[r2SCAN] LaNaO6Sn2 in Fm-3m: conventional cell volume (Z = 4) = 524.3 Å³
[PET-OMAD-S+D3(BJ) (machine-learned potential)] AsHfI in P3m1: volume of the unit cell = 76.47 Å³, number of formula units Z = 1, volume per atom = 25.49 Å³
[PET-OMat-S (machine-learned potential)] GeSi2 in P-1: unit-cell volume (Z = 2) = 128.3 Å³, volume per atom = 21.38 Å³
[r2SCAN+rVV10] F6HfZn in R-3: cell volume V (hexagonal axes, 24 atoms) = 319.2 Å³
[rev-vdW-DF2] Al4B3N8Sc in P3m1: conventional cell volume (16 atoms) = 130.3 Å³
[SevenNet-l3i5 (machine-learned potential)] AuBiF6 in Fm-3m: conventional cell volume = 668.7 Å³, number of formula units Z = 4
[LAK] AlNbO4 in P-4m2: volume of the conventional unit cell = 61.39 Å³, number of formula units Z = 1, volume per atom = 10.23 Å³
[PBE] KBiTe2 in R-3m: volume of the conventional unit cell (hexagonal axes, 12 atoms) = 456.5 Å³, volume per atom = 38.04 Å³
[PBEsol] CdSnO3 in C2/m: cell volume V = 274.3 Å³, number of formula units Z = 4
[optB88-vdW] HfO6Sr2Ti in C2/m: cell volume V = 259.9 Å³, number of atoms in the cell = 20
[r2SCAN+rVV10] F2HfK2S2 in C2/m: conventional cell volume = 291.8 Å³, number of formula units Z = 2
[PET-OMAD-S+D3(BJ) (machine-learned potential)] GaInN8Sc4Y2 in Pm: cell volume = 185.4 Å³, number of atoms in the cell = 16, volume per atom = 11.59 Å³
[r2SCAN] Hf2KN3 in P63/mmc: cell volume = 166.3 Å³, number of formula units Z = 2
[mBEEF] CuTa2W in Fm-3m: volume of the unit cell = 249.6 Å³, number of atoms in the cell = 16
[r2SCAN] BeF6InK in P21/m: volume of the conventional unit cell = 219.4 Å³, number of formula units Z = 2
[r2SCAN] SrInPbH in P63mc: volume of the unit cell = 215.3 Å³, number of atoms in the cell = 8
[r2SCAN+SOC] GaIrMgSr in R3m: conventional cell volume (hexagonal axes, Z = 3) = 283.7 Å³
[HISS] CeGeLi in P63/mmc (remark: doubtful: the run may have ended in a false, metastable or unconverged electronic or spin state): volume of the unit cell = 129.1 Å³, number of formula units Z = 2
[r2SCAN] Mg5S2SeTe2 in Cm: volume of the conventional unit cell (20 atoms) = 546.3 Å³
[r2SCAN] Be2Cu2O5 in P21: unit cell volume = 644.4 Å³, number of formula units Z = 8
[PET-MAD-S 1.6 (machine-learned potential)] Cs2Li2SSe in P4mm: volume of the unit cell (6 atoms) = 163.9 Å³
[PBE] W in Im-3m: volume of the conventional unit cell (2 atoms) = 32.37 Å³
[PBEsol] FeHfPd6 in P4/mmm: unit cell volume = 118.0 Å³, number of atoms in the cell = 8
[PBE] CoMoSi4 in R-3m: unit cell volume (hexagonal axes) = 257.7 Å³, number of formula units Z = 3